Simulation summary

Within r²SCAN+rVV10, Na8Sb2S (space group C2/m) is found to have a m*_DOS (electrons) of 0.15 m0, a 300 K effective density of conduction-band states N_C of 1.5e+18 per cm³, an E_CB2 − E_CB1 of 1.31 eV, an effective mass of holes of 0.75 m0, a valence-band density-of-states effective mass of 1.5 m0 and an effective density of states in the valence band at 300 K of 4.7e+19 per cm³. C6H16Cl2N2 (space group P21/c) was studied in r²SCAN+rVV10, where its m*_DOS (electrons) equals 1.9 m0, its 300 K effective density of conduction-band states N_C equals 6.7e+19 per cm³, its E_CB2 − E_CB1 equals 0.00 eV, its effective mass of holes equals 3.7 m0, its valence-band density-of-states effective mass equals 6.4 m0 and its effective density of states in the valence band at 300 K equals 4e+20 per cm³. InGaAl2Br8 (space group P-3m1) was studied in r²SCAN+rVV10, where its m*_DOS (electrons) equals 0.83 m0, its 300 K effective density of conduction-band states N_C equals 1.9e+19 per cm³, its E_CB2 − E_CB1 equals 0.75 eV, its effective mass of holes equals 4.4 m0, its valence-band density-of-states effective mass equals 6.1 m0 and its effective density of states in the valence band at 300 K equals 3.8e+20 per cm³. Rb2PuSnSe4 (space group P2/m) was studied in r²SCAN+rVV10, where its m*_DOS (electrons) equals 11 m0, its 300 K effective density of conduction-band states N_C equals 8.7e+20 per cm³, its energy separation to the next conduction band of the same spin equals 0.00 eV, its effective mass of holes equals 1.9 m0, its valence-band density-of-states effective mass equals 7.1 m0 and its effective density of states in the valence band at 300 K equals 4.8e+20 per cm³. Rb2KCd2Cl7 (space group I4/mmm) was studied in r²SCAN+rVV10, where its m*_DOS (electrons) equals 0.53 m0, its 300 K effective density of conduction-band states N_C equals 9.8e+18 per cm³, its E_CB2 − E_CB1 equals 1.17 eV, its effective mass of holes equals 2.0 m0, its valence-band density-of-states effective mass equals 10 m0 and its effective density of states in the valence band at 300 K equals 8.5e+20 per cm³. Within r2SCAN, CsLiOsH6 (space group Cm) is found to have a m*_DOS (electrons) of 5.1 m0, a 300 K effective density of conduction-band states N_C of 2.9e+20 per cm³, an E_CB2 − E_CB1 of 1.53 eV, an effective mass of holes of 3.1 m0, a valence-band density-of-states effective mass of 11 m0 and an effective density of states in the valence band at 300 K of 8.8e+20 per cm³. Ag2FeI4 (space group I-42m) was studied in r²SCAN+U+rVV10, where its m*_DOS (electrons) equals 6.4 m0, its 300 K effective density of conduction-band states N_C equals 4.1e+20 per cm³, its energy separation to the next conduction band of the same spin equals 0.11 eV, its effective mass of holes equals 2.0 m0, its valence-band density-of-states effective mass equals 6.3 m0 and its effective density of states in the valence band at 300 K equals 4e+20 per cm³. C2H6CsNO4S2 (space group P21/c) was studied in r²SCAN+rVV10, where its m*_DOS (electrons) equals 0.56 m0, its 300 K effective density of conduction-band states N_C equals 1e+19 per cm³, its E_CB2 − E_CB1 equals 0.57 eV, its effective mass of holes equals 7.1 m0, its valence-band density-of-states effective mass equals 8.9 m0 and its effective density of states in the valence band at 300 K equals 6.7e+20 per cm³. Within r²SCAN+rVV10, Tl3SmHo2S6 (space group C2/m) is found to have a m*_DOS (electrons) of 2.8 m0, a 300 K effective density of conduction-band states N_C of 1.2e+20 per cm³, an E_CB2 − E_CB1 of 0.02 eV, an effective mass of holes of 0.36 m0, a valence-band density-of-states effective mass of 0.40 m0 and an effective density of states in the valence band at 300 K of 6.3e+18 per cm³. Within r²SCAN+rVV10, C3HI2NS (space group P21/c) is found to have a m*_DOS (electrons) of 4.1 m0, a 300 K effective density of conduction-band states N_C of 2.1e+20 per cm³, an E_CB2 − E_CB1 of 0.00 eV, an effective mass of holes of 2.1 m0, a valence-band density-of-states effective mass of 3.2 m0 and an effective density of states in the valence band at 300 K of 1.4e+20 per cm³. Within r²SCAN+U, BaZnCoF6 (space group C2/c) is found to have a m*_DOS (electrons) of 30 m0, a 300 K effective density of conduction-band states N_C of 4e+21 per cm³, an energy separation to the next conduction band of the same spin of 0.00 eV, a ΔE from CBM to opposite-spin CBM of 0.14 eV, a valence-band density-of-states effective mass of 20 m0 and an effective density of states in the valence band at 300 K of 2.2e+21 per cm³. Within r2SCAN, Y4N2Te2S (space group C2/m) is found to have a m*_DOS (electrons) of 1.6 m0, a 300 K effective density of conduction-band states N_C of 5e+19 per cm³, an E_CB2 − E_CB1 of 1.48 eV, an effective mass of holes of 0.42 m0, a valence-band density-of-states effective mass of 0.68 m0 and an effective density of states in the valence band at 300 K of 1.4e+19 per cm³.